1. AgCdAlTe3 (Cm, No. 8): r2SCAN meta-GGA net moment per formula unit 0.00 μB
2. KSbTe3O12·H2O (P1): r2SCAN meta-GGA total magnetic moment 0.00 μB/formula unit
3. LaCoSiN (P4/nmm): r2SCAN meta-GGA total moment μ_tot 0.00 μB per formula unit
4. Y3Pt4Ga4 (Immm, No. 71): DFT (PBE) magnetic moment 0.00 μB per formula unit
5. PuI3 (P63/m, No. 176): DFT (PBEsol) (remark: another spin order may be lower) magnetic moment 5.0 μB/formula unit
6. Sc2TiAl (I4/mmm, No. 139): r2SCAN meta-GGA total moment μ_tot 0.00 μB per formula unit
7. Ca2MnTaO6 (P21/m): r2SCAN+U total spin moment per formula unit 0.00 μB
8. half-Heusler TiPtGe: DFT (PBEsol) magnetic moment 0.00 μB per formula unit
9. TiVO4 (Pmc21, No. 26): DFT-LDA (remark: other calculations of this phase find no net moment) net magnetic moment 1.02 μB/formula unit
10. Sc2SnSe4 (Pnma, No. 62): r2SCAN+rVV10 magnetic moment 0.00 μB per formula unit
11. Bi6Fe2Ti3O18 (Cm): r2SCAN+U magnetic moment 0.00 μB per formula unit